Calculated properties

CaF8Gd4Li4Mg3O16Si4 (No. 1) was studied in DFT (r2SCAN), where its unit-cell volume equals 900.8 Å³ and its number of formula units Z equals 2.
PdSbTb (No. 186) was studied in DFT (PBE), where its unit-cell volume equals 137.2 Å³ and its number of formula units Z equals 2.